With DFT-r2SCAN, we obtain for C$_{2}$H$_{8}$MnN$_{10}$ (P2$_{1}$) a Néel point of 161 K, a MFA critical temperature T$_{c}$ of 226 K, a Curie–Weiss θ of -231 K, a spin wave (SW) bandwidth W$_{SW}$ of 24 meV, a maximum magnon velocity of 14 km/s and a spin-wave velocity along the slowest direction of 9.7 km/s.

Calculations on inverse spinel Co$_{2}$NiO$_{4}$ (Imma) with r2SCAN+U yield a Néel point of 78 K, a MFA critical temperature T$_{c}$ of 124 K, a Curie–Weiss θ of -75 K, a spin wave (SW) bandwidth W$_{SW}$ of 50 meV, a maximum magnon velocity of 16 km/s and a spin-wave velocity along the slowest direction of 8.2 km/s.

With r2SCAN+U, we obtain for MnK$_{2}$Cl$_{2}$F$_{2}$ (I4/mmm) a Néel point of 25 K, a MFA critical temperature T$_{c}$ of 61 K, a Curie–Weiss θ of -64 K, a spin wave (SW) bandwidth W$_{SW}$ of 6.3 meV and a maximum magnon velocity of 2.9 km/s.